CsKLiBi in R3m was studied in r2SCAN (remark: doubtful), where its hole mass (harmonic mean over directions) equals 0.685 m_e.
Fr4BiAsSb4 in Fmm2 was studied in r2SCAN, where its hole mass (harmonic mean over directions) equals 0.515 m_e.
Within PBEsol, tricalcium divanadate in C2 is found to have a hole mass (harmonic mean over directions) of 2.302 m_e.
Within LAK, Al4As3Sb in R3m (+2% uniaxial strain along [0001]) is found to have a hole mass (harmonic mean over directions) of 0.277 m_e, an energy relative to the unstrained cell of 4.062 meV/atom and a uniaxial stress, positive in tension of 2.571 GPa.